First-principles data

Formula	Space group	Method	Density of states at the Fermi level with spin-orbit coupling [per eV per atom]
As2HfTi	P-3m1	r2SCAN	0.64
Au2Mg5Sr	Immm	r2SCAN	0.47
IrPdRh4	P4/mmm	r2SCAN	1.44
GaPt8	I4/mmm	r2SCAN	0.98